First-principles data

Calculations on the Zr-Fe-Au compound Zr4FeAu [P4/mcc, #124] with r2SCAN (remark: metallic, and in good metals electrons carry most of the heat) yield a ratio of bulk modulus to shear modulus of 3.81, a longitudinal wave velocity of 4.19 km s⁻¹, a transverse elastic wave velocity vt of 1.85 km s⁻¹, a mean sound velocity vm of 2.09 km s⁻¹, a ΘD of 228 K and a κ_min of 0.59 W m-1 K-1.